DFT results

1. Ga1 Rh1 Zr1 (No. 194): r²SCAN+SOC formation energy from the elements -0.83 eV atom⁻¹
2. As2 Ca1 Mg1 Rb2 (No. 115): PET-OMat-S+D3(BJ) (machine-learned potential) formation energy from the elements -0.75 eV atom⁻¹
3. Ca1 La1 Mg2 (No. 225): DFT (r2SCAN) formation energy from the elements -0.12 eV atom⁻¹
4. Ag1 Ca2 Pd2 (No. 71): DFT (r2SCAN) formation energy from the elements -0.61 eV atom⁻¹
5. As2 Ba1 Ca2 (No. 164): r²SCAN+rVV10 formation energy from the elements -1.42 eV atom⁻¹
6. Co1 Fe1 Ti6 (No. 139): DFT (r2SCAN) formation energy from the elements -0.11 eV atom⁻¹
7. CaAl2Ge2O8 (P-3): SevenNet-l3i5 (machine-learned potential) formation energy from the elements -2.46 eV atom⁻¹
8. Al1 N5 Zr3 (No. 12): DFT (r2SCAN) formation energy from the elements -1.70 eV atom⁻¹
9. Zr₂Si (dizirconium silicide) (No. 140): DFT (r2SCAN) formation energy from the elements -0.84 eV atom⁻¹; vs observed: formation enthalpy = -0.724 eV/atom (298 K)
10. CH₅S (No. 9): r²SCAN+rVV10 formation energy from the elements -0.17 eV atom⁻¹
11. Hf1 Mg1 O8 Sb2 (No. 65): DFT (r2SCAN) formation energy from the elements -2.38 eV atom⁻¹
12. CsK2TlCl4 (P2/m): DFT (r2SCAN) formation energy from the elements -1.95 eV atom⁻¹
13. Pd1 Ta2 (No. 129): MS-PBEl formation energy from the elements -0.28 eV atom⁻¹
14. Cu1 Ga2 Pd8 (No. 71): DFT (r2SCAN) formation energy from the elements -0.36 eV atom⁻¹
15. MnW3Co8 (P-4m2): DFT (r2SCAN) formation energy from the elements 0.05 eV atom⁻¹
16. MgNbCo2 (Fm-3m): DFT (r2SCAN) formation energy from the elements -0.03 eV atom⁻¹